DFT results

Crystal	Space group	Theory	Remark	Result
Zr2PdAg3Al2	P3m1	SOGGA	-	unit cell volume 140.9 Å³; number of formula units Z 1
BeAg2SiTe4	Fmm2	PET-OMat-S (machine-learned potential)	-	unit cell volume (32 atoms) 922.1 Å³
cadmium indium selenide (Cd<sub>5</sub>In<sub>2</sub>Se<sub>8</sub>)	I-4m2	r2SCAN+rVV10	-	unit cell volume (30 atoms) 853.2 Å³
V<sub>3</sub>Au<sub>2</sub>Zn intermetallic	I-42d	DFT (PBE)	-	unit cell volume (Z = 8) 803.0 Å³; volume per atom 16.73 Å³
anti-NiAs-type rhodium monoboride	-	DFT (r2SCAN)	-	unit cell volume 40.48 Å³; number of atoms in the cell 4
KPb2IO6	P21/c	DFT (r2SCAN)	-	unit cell volume (Z = 2) 324.0 Å³; volume per atom 16.20 Å³
scheelite-type barium tungstate	I4<sub>1</sub>/a	DFT (PBEsol)	-	unit cell volume (24 atoms) 397.5 Å³; volume per atom 16.56 Å³
nickel zinc antimonide (Ni<sub>5</sub>Zn<sub>2</sub>Sb)	I4/mmm	DFT (r2SCAN)	-	unit cell volume 193.3 Å³; number of formula units Z 2; volume per atom 12.08 Å³
ordered Hf<sub>0.5</sub>Zr<sub>0.5</sub>Cu	P4mm	vdW-DF3-opt2	-	unit cell volume (4 atoms) 66.95 Å³; volume per atom 16.74 Å³
Hf2GeSiS2	P-4m2	DFT (PBEsol)	-	unit cell volume 99.17 Å³; number of atoms in the cell 6
As31 Bi1 Hg8 Mg8 Si16	P1	r2SCANh	-	unit cell volume (Z = 1) 1521 Å³
MoBr3	Pmmn	PBE+D3	-	unit cell volume 452.3 Å³; number of formula units Z 4
ZrAu<sub>2</sub>Zn<sub>8</sub> intermetallic	Immm	DFT (r2SCAN)	-	unit cell volume (22 atoms) 354.4 Å³
rubidium lutetium fluoride (RbLuF<sub>4</sub>)	Cmcm	hybrid DFT (HSE06)	-	unit cell volume 485.5 Å³; number of atoms in the cell 24; volume per atom 20.23 Å³
SrSm2Al2O7	I4/mmm	DFT (r2SCAN)	-	unit cell volume 274.3 Å³; number of atoms in the cell 24
C22H12S4	P-1	rVV10	doubtful: the cell isn't fully relaxed	unit cell volume (Z = 2) 820.8 Å³; volume per atom 10.80 Å³
TaNb2Ge2	P4/mbm	DFT (r2SCAN)	-	unit cell volume (Z = 2) 166.2 Å³
cubic aluminum phosphide	-	PET-MAD-S 1.6+D3(BJ) (machine-learned potential)	-	unit cell volume 161.9 Å³; number of formula units Z 4
Ta<sub>3</sub>Au<sub>2</sub> intermetallic	I4/mmm	DFT (PBEsol)	-	unit cell volume 172.3 Å³; number of formula units Z 2
barium calcium hafnium oxide (BaCaHf<sub>2</sub>O<sub>6</sub>)	Imm2	MACE-MPA-0 (machine-learned potential)	-	unit cell volume (20 atoms) 280.2 Å³
Cu<sub>3</sub>Al intermetallic	P6<sub>3</sub>/mmc	DFT (PBEsol)	-	unit cell volume (Z = 2) 95.95 Å³; volume per atom 11.99 Å³
cesium mercury oxide (Cs<sub>2</sub>HgO<sub>2</sub>)	I4/mmm	DFT (r2SCAN)	-	unit cell volume 284.0 Å³; number of formula units Z 2
Ba1 Nb1 O6 Sr1 Zr1	P4mm	DFT (PBE)	-	unit cell volume (Z = 1) 143.1 Å³
lithium iron rhodium oxide (Li<sub>3</sub>Fe<sub>2</sub>RhO<sub>6</sub>)	C2/m	r2SCAN+U	-	unit cell volume 219.8 Å³; number of formula units Z 2; volume per atom 9.160 Å³